- CsTiF4 (space group No. 129): r2SCAN+U rms displacement of Cs along c at 298 K 0.161 Å, rms displacement of Cs perpendicular to c at 298 K 0.136 Å, rms displacement of Ti along c at 298 K 0.095 Å, rms displacement of Ti perpendicular to c at 298 K 0.083 Å, rms displacement of F along c at 298 K 0.140 Å, rms displacement of F perpendicular to c at 298 K 0.149 Å
- La2GeI2 (space group No. 164): r2SCAN+rVV10 rms displacement of La along c at 298 K 0.100 Å, rms displacement of La perpendicular to c at 298 K 0.091 Å, rms displacement of Ge along c at 298 K 0.100 Å, rms displacement of Ge perpendicular to c at 298 K 0.094 Å, rms displacement of I along c at 298 K 0.112 Å, rms displacement of I perpendicular to c at 298 K 0.124 Å
- La3YFe4O12 (space group No. 6): r2SCAN+U root mean square displacement (RMSD) of Fe along the crystallographic a axis at 298 K 0.063 Å, RMS atomic displacement (Fe, b axis, 298 K) 0.062 Å, rms displacement of Fe along c at 298 K 0.064 Å, root mean square displacement (RMSD) of O along the crystallographic a axis at 298 K 0.079 Å, RMS atomic displacement (O, b axis, 298 K) 0.081 Å, rms displacement of O along c at 298 K 0.082 Å
- cobalt metasilicate (CoSiO3) (space group No. 61): r2SCAN+U root mean square displacement (RMSD) of Co along the crystallographic a axis at 298 K 0.072 Å, RMS atomic displacement (Co, b axis, 298 K) 0.081 Å, rms displacement of Co along c at 298 K 0.075 Å, root mean square displacement (RMSD) of Si along the crystallographic a axis at 298 K 0.061 Å, RMS atomic displacement (Si, b axis, 298 K) 0.062 Å, rms displacement of Si along c at 298 K 0.068 Å